Simulation summary

## GeSi2 (C2/m, monoclinic), ε_[100] = +1.2%, uniaxial
DFT (PBEsol) results
longest distance from Si to its first shell of neighbours: 2.413 Å
mean transverse strain: -0.217 %